formula & space group & case & experiment & method & remark & result \\
\hline
Ag3SbSe2S2 & C2 & 121Sb Mössbauer spectrum & - & r²SCAN+rVV10 & - & δ(Sb) relative to InSb 0.54 mm/s; quadrupolar coupling constant at the Sb nucleus 1.12 mm/s; Vzz(Sb) -2.55 ×10²¹ V/m²; EFG asymmetry (Sb) 0.41 \\
grossite CaAl₄O₇ & - & - & refractive index 1.64 (single crystal, approximate, 0.4% Nd), size of the birefringence 0.035 (monoclinic, single crystal, at 589 nm) & HSE & - & ion-clamped dielectric constant 2.60; optical index n 1.61; refractive index anisotropy (Δn) 0.033; R (below Eg) 0.055; αel 12.4 Å³ per formula unit \\
cristobalite-like GeSe₂ & I4̄2d, No. 122 & F substituting for Se & - & r²SCAN+rVV10 with HSE06 band edges & - & unpaired electron number in the q = +1 state 0.00; unpaired electron number in the q = 0 state 1; unpaired electron number in the q = -1 state 0.00 \\
MgIn2Se2Te2 & P1 & - & - & HSE & - & theoretical bandgap energy 1.93 eV \\
Hf₄Ni₄Si₇ & I4/mmm, No. 139 & - & - & r²SCAN & - & Vzz(Ni) -1.87 ×10²¹ V/m²; EFG asymmetry (Ni) 0.91; magnitude of the Ni quadrupole coupling constant 7.34 MHz; highest Ni NQR frequency 4.14 MHz \\
LaNi₂Sn₂ & P4/nmm, No. 129 & - & - & r²SCAN & - & Sn 5s electron count per atom (filled states) 1.4; band center ε_5s − EF of occupied Sn states -7.70 eV; Sn 5p electron count per atom (filled states) 2.9; band center ε_5p − EF of occupied Sn states -2.87 eV \\
La₂(HPO₃)₃·H₂O & C2/c, No. 15 & - & - & r²SCAN & - & P 3p electron count per atom (filled states) 1.4; band center ε_3p − E_VBM of occupied P states -4.84 eV; O 2p electron count per atom (filled states) 4.9; band center ε_2p − E_VBM of occupied O states -2.34 eV \\
Co₃CrO₈ & C2/m, No. 12 & - & - & r²SCAN+U+rVV10 & - & θCW 71 K \\
La₅Au₂Zn & I4/mcm, No. 140 & - & - & r²SCAN & - & Vzz(Zn) 2.95 ×10²¹ V/m²; EFG asymmetry (Zn) 0.00; magnitude of the Zn quadrupole coupling constant 8.69 MHz; highest Zn NQR frequency 2.61 MHz \\
CsFe₂AuBr₈ & C2/m, No. 12 & - & - & r²SCAN+U+rVV10 & - & electron density-of-states effective mass 9.8 m₀; CB effective density of states at 300 K 7.7e+20 cm^-3; energy offset of the next same-spin conduction band 0.00 eV; hole effective mass mp* 3.9 m₀; mdh* 5.2 m₀; hole effective density of states (Nv) at 300 K 3e+20 cm^-3 \\
Ag4AuGa3 & I4/mmm & - & - & r²SCAN & - & Ga 4p electron count per atom (filled states) 2.4; band center ε_4p − EF of occupied Ga states -3.80 eV \\
AgCdBr3 & R-3 & (10-17) surface & - & r²SCAN & perhaps lowered by a distortion & E_surf 0.09 J m⁻² \\
Ra₃Al₃N₅(100) slab & C2/c, No. 15 & - & - & r²SCAN & - & E_surf 0.68 J m⁻² \\
Ni₃Al & Fm3̄m, No. 225 & - & - & r²SCAN & without LO-TO splitting & ω_max(Γ) 336 1/cm \\
2H-WS₂ & - & Mg interstitial defect & - & r²SCAN+rVV10 with HSE06 band edges & further charges may be stable & unpaired electron number in the q = +2 state 0.00; unpaired electron number in the q = +1 state 1; unpaired electron number in the q = 0 state 0.00 \\
Cu₂AuF₆ & C2/c, No. 15 & - & - & r²SCAN+U & - & absolute local spin moment on Cu including SOC 0.74 μ_B; absolute local spin moment on Au including SOC 0.50 μ_B \\
NiFeCl₅ & C2/c, No. 15 & - & - & r²SCAN+U+rVV10 & - & energy above hull (E_hull) 92 meV atom⁻¹; mass per unit volume 2.92 g/cm^3 \\
chalcopyrite MgGeP₂(110) with a tetragonal Si₃Ge(112) [diamond structure (110)] overlayer & - & - & - & r²SCAN+rVV10 & - & interface separation work (W_sep) 2.44 J m⁻²; minimum atom–atom separation across the interface 2.24 Å; interfacial dipole shift 0.50 eV \\
Ba₂CuUO₆ & I4/m, No. 87 & - & - & r²SCAN+U & - & formation energy per atom -2.92 eV per atom \\
V₆O₁₁F & P1, No. 1 & - & - & r²SCAN+U & - & V 3d electron count per atom (filled states) 2.9; band center ε_3d − E_VBM of occupied V states -3.61 eV; O 2p electron count per atom (filled states) 4.9; band center ε_2p − E_VBM of occupied O states -4.28 eV; F 2p electron count per atom (filled states) 5.6; band center ε_2p − E_VBM of occupied F states -6.14 eV \\
SnGe₃O₈ & Immm, No. 71 & Ge-on-Sn antisite defect, in the growth that favours it most & - & r²SCAN with HSE06 band edges & further charges may be stable; Its formation energy is below zero at every Fermi level, so either the crystal takes up this defect in bulk, or a competing phase that would limit it isn't listed & ΔEf(q = 0) with the Fermi energy at the VBM -0.48 eV \\
MgTe(0001) slab & P3̄m1, No. 164 & - & - & r²SCAN+rVV10 & - & E_surf 0.11 J m⁻² \\
Sc2Ir4GaSi3 & P-4m2 & - & - & r²SCAN & - & ωp 3.85 eV; √⟨v_F²⟩ 3.97 ×10⁵ m/s; product of resistivity and mean free path 14.5 ×10⁻¹⁶ Ω m²; ωp,min 3.05 eV; maximum Drude plasma frequency 4.19 eV; product of resistivity and electron mean free path along the most favourable axis 12.9 ×10⁻¹⁶ Ω m² \\
Fr₂CmO₃ & Cmc2₁, No. 36 & - & - & r²SCAN & - & average volume per atom 24.9 Å³ per atom \\